{"formula": "Hf2Nb2WC5", "sg": "#160", "case": "at 1.5 GPa", "xc": "DFT (PBEsol)", "near-Fermi-level density of states (DOS, window half-width ≈ 0.4 eV) [states/eV per atom]": 0.291}
{"formula": "RbMnSe2", "sg": "#119", "case": "neutral Mn vacancy, 36-atom cell", "xc": "DFT (PBEsol)", "near-Fermi-level density of states (DOS, window half-width ≈ 0.4 eV) [states/eV per atom]": 0.449, "spin polarisation of the electronic states near the Fermi level [%]": 84.46, "total spin moment per cell [μ_B]": 29, "maximum spin magnetic moment on a single atom [μ_B]": 3.848}
{"formula": "W3VSe3Te5", "sg": "#156", "xc": "rev-vdW-DF2", "near-Fermi-level density of states (DOS, window half-width ≈ 0.4 eV) [states/eV per atom]": 0.214, "spin polarisation of the electronic states near the Fermi level [%]": -17.04, "maximum spin magnetic moment on a single atom [μ_B]": 0.823}
{"formula": "Ca3AlO", "sg": "#221", "xc": "SCAN", "near-Fermi-level density of states (DOS, window half-width ≈ 0.4 eV) [states/eV per atom]": 0.524}
{"formula": "Ba4CuAu", "sg": "#10", "xc": "hybrid DFT (HSE06)", "near-Fermi-level density of states (DOS, window half-width ≈ 0.4 eV) [states/eV per atom]": 0.848, "frequency of the highest optical mode at Γ in the computed cell [cm^-1]": 92.66}
{"formula": "Ba2Au3Ga4Ge", "sg": "#21", "case": "Si substituting for Ga (site 2 of 3), 1 in 12", "xc": "DFT (PBEsol)", "near-Fermi-level density of states (DOS, window half-width ≈ 0.4 eV) [states/eV per atom]": 0.471}
{"formula": "Mg2AgO6I", "sg": "R3", "case": "R3 order with 62% unlike pairs", "xc": "hybrid DFT (HSE06)", "near-Fermi-level density of states (DOS, window half-width ≈ 0.4 eV) [states/eV per atom]": 0.081}
{"formula": "ScCo4Au", "sg": "#216", "case": "Ga substituting for Au, 1 in 4", "xc": "DFT (PBEsol)", "near-Fermi-level density of states (DOS, window half-width ≈ 0.4 eV) [states/eV per atom]": 1.239, "spin polarisation of the electronic states near the Fermi level [%]": -65.27, "maximum spin magnetic moment on a single atom [μ_B]": 1.388}
{"formula": "Heusler HfCo2Sn", "xc": "DFT (PBEsol)", "near-Fermi-level density of states (DOS, window half-width ≈ 0.4 eV) [states/eV per atom]": 0.545, "spin polarisation of the electronic states near the Fermi level [%]": -15.55, "maximum spin magnetic moment on a single atom [μ_B]": 1.018, "MCA energy (positive for easy-axis anisotropy) [meV atom⁻¹]": 0.000, "magnetocrystalline anisotropy energy density (positive for an easy axis) [MJ/m³]": 0.000, "orbital moment m_orb of the most strongly magnetic element [μ_B]": 0.062}
{"formula": "Mg3CdZr4Zn4", "sg": "#107", "xc": "hybrid DFT (HSE06)", "near-Fermi-level density of states (DOS, window half-width ≈ 0.4 eV) [states/eV per atom]": 0.458, "mixing enthalpy with respect to P4/nmm MgZrZn and P4/nmm CdZrZn [meV atom⁻¹]": -14.45}
{"formula": "Pt3NiAl4", "sg": "#123", "xc": "DFT (PBEsol)", "near-Fermi-level density of states (DOS, window half-width ≈ 0.4 eV) [states/eV per atom]": 0.399}
{"formula": "Sc6Ir3Cu2Ag", "sg": "#71", "xc": "r2SCAN-L", "near-Fermi-level density of states (DOS, window half-width ≈ 0.4 eV) [states/eV per atom]": 0.609}
{"formula": "Ta2MoPd", "sg": "#123", "case": "W substituting for Ta, 1 in 16", "xc": "DFT (PBEsol)", "near-Fermi-level density of states (DOS, window half-width ≈ 0.4 eV) [states/eV per atom]": 0.794}
{"formula": "MnRuBiP3", "sg": "#6", "xc": "DFT (r2SCAN)", "near-Fermi-level density of states (DOS, window half-width ≈ 0.4 eV) [states/eV per atom]": 0.450, "mixing enthalpy with respect to P2/m MnRuP4 and P2/m MnRuBi4 [meV atom⁻¹]": 233.2}
{"formula": "IrAl3", "sg": "#62", "case": "In substituting for Al (site 1 of 2), 1 in 24", "xc": "WC", "near-Fermi-level density of states (DOS, window half-width ≈ 0.4 eV) [states/eV per atom]": 0.275}
{"formula": "YB", "sg": "#166", "case": "Cl substituting for B, 1 in 14", "xc": "HISS", "near-Fermi-level density of states (DOS, window half-width ≈ 0.4 eV) [states/eV per atom]": 0.422}
{"formula": "Zr3HfSe2Te6", "sg": "P2/m", "case": "+1.2% biaxial strain in the (010) plane", "xc": "rev-vdW-DF2", "near-Fermi-level density of states (DOS, window half-width ≈ 0.4 eV) [states/eV per atom]": 0.300, "strain-induced change in total energy [meV atom⁻¹]": 1.643, "average in-plane normal stress (+ tensile, − compressive) [GPa]": 0.700}
{"formula": "ZrCu2Ge2", "sg": "#69", "xc": "hybrid DFT (HSE06)", "near-Fermi-level density of states (DOS, window half-width ≈ 0.4 eV) [states/eV per atom]": 0.264, "frequency of the highest optical mode at Γ in the computed cell [cm^-1]": 313.8}
{"formula": "Fe3O4", "sg": "Amm2", "case": "Zr substituting for Fe (site 1 of 2), 1 in 18", "xc": "DFT (r2SCAN)", "near-Fermi-level density of states (DOS, window half-width ≈ 0.4 eV) [states/eV per atom]": 0.302, "spin polarisation of the electronic states near the Fermi level [%]": -21.00, "total spin moment per cell [μ_B]": 4.725, "maximum spin magnetic moment on a single atom [μ_B]": 3.833}
{"formula": "Mg4LaCu", "sg": "P-62m", "xc": "r2SCAN+D3(BJ)", "near-Fermi-level density of states (DOS, window half-width ≈ 0.4 eV) [states/eV per atom]": 0.600}
{"formula": "rock-salt indium(III) nitride", "xc": "optB88-vdW", "near-Fermi-level density of states (DOS, window half-width ≈ 0.4 eV) [states/eV per atom]": 0.227}
{"formula": "HfTaS2Te2", "sg": "#156", "case": "Sb substituting for S (next to 3 Ta), 1 in 8", "xc": "DFT-LDA", "near-Fermi-level density of states (DOS, window half-width ≈ 0.4 eV) [states/eV per atom]": 0.415}
{"formula": "BaCuSn", "sg": "#194", "xc": "DFT (PBEsol)", "near-Fermi-level density of states (DOS, window half-width ≈ 0.4 eV) [states/eV per atom]": 0.735}
{"formula": "Ti2PtSi2", "sg": "P4/mbm", "xc": "BLYP", "near-Fermi-level density of states (DOS, window half-width ≈ 0.4 eV) [states/eV per atom]": 0.640}